compound & symmetry & case & method & remark & result \\
\hline
X2-Y2SiO5 & C2/c & +2% biaxial strain in the (001) plane & r2SCAN & doubtful & hole mass (harmonic mean over directions) 2.197 m_e \\
Mg2Zn3Se2O3 & P1 & - & PBEsol & - & hole mass (harmonic mean over directions) 1.772 m_e \\
KRb5Au2Br4 & C2/m & - & PBEsol & doubtful & hole mass (harmonic mean over directions) 2.457 m_e \\
C16H22O8 & P-1 & at 2 GPa & LDA & - & hole mass (harmonic mean over directions) 1.998 m_e \\
LiTlS & P3m1 & - & r2SCAN & - & hole mass (harmonic mean over directions) 0.517 m_e \\
Mg2CdZnSe3S & Amm2 & - & r²SCAN+D3(BJ)-ATM & - & hole mass (harmonic mean over directions) 0.440 m_e \\
BiNbO4 & Cmc2_1 & - & optB86b-vdW & - & hole mass (harmonic mean over directions) 1.573 m_e \\
β-cristobalite SiO2 & I-42d & -1.2% biaxial strain in the (100) plane & LDA & - & hole mass (harmonic mean over directions) 4.956 m_e; energy relative to the unstrained cell 1.248 meV/atom; mean in-plane stress, positive in tension -1.350 GPa \\
CaH4O2BrCl & Imm2 & - & PBEsol & - & hole mass (harmonic mean over directions) 1.704 m_e \\
Rb2AuBr & Fm-3m & - & vdW-DF-cx & - & hole mass (harmonic mean over directions) 0.953 m_e \\
cinnabar (HgS) & - & +4.5% shear strain between [1-100] and [11-20] & rev-vdW-DF2 & - & hole mass (harmonic mean over directions) 0.922 m_e; energy relative to the unstrained cell 2.228 meV/atom; shear stress 0.655 GPa \\
Ba2PbS3 & P-3m1 & - & MN15-L & doubtful & hole mass (harmonic mean over directions) 1.118 m_e \\